Simulation summary

Formula  Functional  Unit cell volume [Å³]  Number of atoms in the cell
niningerite (magnesium sulphide)  AM05  140.0  8